Task: estimate the r2SCAN result for CaPd6Bi2 in P-3m1, trigonal.
Answer: E_hull 59 meV/atom, cohesive energy E_c 3.84 eV/atom, density of states at the Fermi level 0.49 per eV per atom, Sommerfeld parameter γ from the bare DOS at E_F 10.35 mJ/(mol K²), crystal density 10.72 g cm⁻³ and formation enthalpy with spin-orbit coupling -0.322 eV/atom

Task: estimate the r2SCAN result for Pt2NiGa in I4/mmm.
Answer: E_hull 15 meV/atom, cohesive energy E_c 5.17 eV/atom, density of states at the Fermi level 0.49 per eV per atom, Sommerfeld parameter γ from the bare DOS at E_F 4.60 mJ/(mol K²), crystal density 15.6 g cm⁻³ and formation enthalpy with spin-orbit coupling -0.429 eV/atom

Task: estimate the r2SCAN result for SrBiO(AsO4) in P-1, triclinic.
Answer: Cv (T = 50 K) 38.4 J/(mol K), Cv (T = 100 K) 81.6 J/(mol K), Cv (T = 200 K) 130.4 J/(mol K), Cv (T = 298 K) 156.0 J/(mol K), Cv (T = 600 K) 184.8 J/(mol K) and Cv (T = 1000 K) 193.6 J/(mol K)

Task: estimate the PET-MAD, harmonic, on a structure that the potential relaxed and DFT didn't result for Ru2Cu3 in P2/m, monoclinic.
Answer: first phononic band gap edge ratio from a machine-learned interatomic potential (upper/lower, 1 when there is no gap) 1, vibrational zero-point energy calculated with a machine learning force field 32.0 meV/atom and MLIP vibrational entropy S_vib at 298 K 158.0 J/(mol K)

Q: What does PBEsol+DMFT give for SrRu2O6 in P-31m, trigonal ((11-20) biaxial strain, ε = +0.75%)?
A: The Sommerfeld constant is 9.675 mJ/(mol K²).

Task: estimate the r2SCAN result for BiGaCr2S6 in P21/m, monoclinic.
Answer: Cv (T = 50 K) 47 J/(mol K), Cv (T = 100 K) 118 J/(mol K), Cv (T = 200 K) 197 J/(mol K), Cv (T = 298 K) 223 J/(mol K), Cv (T = 600 K) 242 J/(mol K) and Cv (T = 1000 K) 247 J/(mol K)

Q: What does r2SCAN give for Y2RuPt in P4/mmm, tetragonal?
A: The E_hull is 32 meV/atom, the cohesive energy E_c is 5.87 eV/atom, the density of states at the Fermi level is 0.35 per eV per atom, the Sommerfeld parameter γ from the bare DOS at E_F is 3.32 mJ/(mol K²), the crystal density is 9.71 g cm⁻³ and the formation enthalpy with spin-orbit coupling is -0.803 eV/atom.

Task: estimate the r2SCAN result for FePd8Cu2 in C2/m.
Answer: E_hull 20 meV/atom, cohesive energy E_c 4.22 eV/atom, density of states at the Fermi level 0.66 per eV per atom, Sommerfeld parameter γ from the bare DOS at E_F 17.3 mJ/(mol K²) and crystal density 11.01 g cm⁻³

Q: What does PBEsol give for GeSi5 in Cmc21, orthorhombic?
A: The frequency of the lowest Γ-point optical mode (negative values denote imaginary frequencies) is 45.33 cm⁻¹, the mean linear expansion coefficient α at 300 K is 1.724 ppm/K, the macroscopic Grüneisen parameter at 300 K is 0.257, the heat capacity C_p at 300 K is 123.84 J/(mol K) and the S at 298.15 K is 136.98 J/(mol K).

Q: What does r2SCAN give for CrPdAu2 in Fm-3m, cubic?
A: The E_hull is 34 meV/atom, the cohesive energy E_c is 3.72 eV/atom, the density of states at the Fermi level is 0.43 per eV per atom, the Sommerfeld parameter γ from the bare DOS at E_F is 4.04 mJ/(mol K²), the crystal density is 13.87 g cm⁻³ and the formation enthalpy with spin-orbit coupling is -0.115 eV/atom.

Task: estimate the r2SCAN result for K2AuPO4 in P21/m, monoclinic.
Answer: Cv (T = 50 K) 50.4 J/(mol K), Cv (T = 100 K) 91.2 J/(mol K), Cv (T = 200 K) 128.8 J/(mol K), Cv (T = 298 K) 150.4 J/(mol K), Cv (T = 600 K) 180.8 J/(mol K) and Cv (T = 1000 K) 192.0 J/(mol K)

Q: What does r2SCAN give for Y2PdAg in Fm-3m, cubic?
A: The E_hull is 31 meV/atom, the cohesive energy E_c is 4.39 eV/atom, the density of states at the Fermi level is 0.70 per eV per atom, the Sommerfeld parameter γ from the bare DOS at E_F is 6.56 mJ/(mol K²) and the crystal density is 7.22 g cm⁻³.

Q: What does r2SCAN+rVV10 give for ReNCl4 in I4?
A: The vibrational entropy S_vib at T = 50 K is 28.2 J/(mol K), the vibrational entropy S_vib at T = 100 K is 69.6 J/(mol K), the vibrational entropy S_vib at T = 200 K is 136.8 J/(mol K), the vibrational entropy S_vib at T = 298 K is 185.4 J/(mol K), the vibrational entropy S_vib at T = 600 K is 280.8 J/(mol K) and the vibrational entropy S_vib at T = 1000 K is 355.2 J/(mol K).

Task: estimate the PBEsol result for CsSbO2 in C2/c, monoclinic.
Answer: frequency of the lowest Γ-point optical mode (negative values denote imaginary frequencies) 38.38 cm⁻¹, mean linear expansion coefficient α at 300 K 31.88 ppm/K, macroscopic Grüneisen parameter at 300 K 1.187, heat capacity C_p at 300 K 88.48 J/(mol K) and S at 298.15 K 134.92 J/(mol K)

Task: estimate the PBEsol+DMFT result for MgRhPtAl in F-43m, cubic.
Answer: Sommerfeld constant 5.208 mJ/(mol K²)

Task: estimate the r2SCAN result for Pd8Al2Si in C2/m, monoclinic.
Answer: E_hull 38 meV/atom, cohesive energy E_c 4.71 eV/atom, density of states at the Fermi level 0.32 per eV per atom, Sommerfeld parameter γ from the bare DOS at E_F 8.2 mJ/(mol K²) and crystal density 9.53 g cm⁻³

Task: estimate the r2SCAN result for K2CuZnF6 in P4/mmm, tetragonal.
Answer: E_hull 15 meV/atom, cohesive energy E_c 3.83 eV/atom, density of states at the Fermi level 0.11 per eV per atom, Sommerfeld parameter γ from the bare DOS at E_F 2.5 mJ/(mol K²) and crystal density 4.08 g cm⁻³

Task: estimate the PBEsol+DMFT result for MoTa2W3 in P2/m.
Answer: Sommerfeld constant 7.080 mJ/(mol K²)

Q: What does r2SCAN give for CsSi(P2O7)F in P21?
A: The Cv (T = 50 K) is 37 J/(mol K), the Cv (T = 100 K) is 76 J/(mol K), the Cv (T = 200 K) is 143 J/(mol K), the Cv (T = 298 K) is 188 J/(mol K), the Cv (T = 600 K) is 256 J/(mol K) and the Cv (T = 1000 K) is 281 J/(mol K).

Q: What does PBEsol+DMFT give for Ta4W2TiAl in P4/mmm, tetragonal (superlattice, 1/1 stacking)?
A: The Sommerfeld constant is 16.864 mJ/(mol K²).

Q: What does r2SCAN+rVV10 give for CoNbTe5 in Cmcm, orthorhombic?
A: The E_hull is 29 meV/atom, the cohesive energy E_c is 3.78 eV/atom, the density of states at the Fermi level is 0.41 per eV per atom, the Sommerfeld parameter γ from the bare DOS at E_F is 6.79 mJ/(mol K²), the crystal density is 7.21 g cm⁻³ and the formation enthalpy with spin-orbit coupling is -0.306 eV/atom.

Q: What does r2SCAN give for LaMg2H7 in P41212, tetragonal?
A: The Cv (T = 50 K) is 17 J/(mol K), the Cv (T = 100 K) is 44 J/(mol K), the Cv (T = 200 K) is 79 J/(mol K), the Cv (T = 298 K) is 113 J/(mol K), the Cv (T = 600 K) is 188 J/(mol K) and the Cv (T = 1000 K) is 223 J/(mol K).

Task: estimate the r2SCAN result for Hf2TiNi2Pd2As4 in Pm, monoclinic.
Answer: E_hull 13 meV/atom, cohesive energy E_c 5.02 eV/atom, density of states at the Fermi level 0.12 per eV per atom, Sommerfeld parameter γ from the bare DOS at E_F 3.0 mJ/(mol K²), crystal density 9.56 g cm⁻³ and formation enthalpy with spin-orbit coupling -0.796 eV/atom

Q: What does r2SCAN give for Mg4Au2Ga in R-3m, rhombohedral?
A: The E_hull is 34 meV/atom, the cohesive energy E_c is 2.78 eV/atom, the density of states at the Fermi level is 0.33 per eV per atom, the Sommerfeld parameter γ from the bare DOS at E_F is 5.46 mJ/(mol K²), the crystal density is 6.85 g cm⁻³ and the formation enthalpy with spin-orbit coupling is -0.433 eV/atom.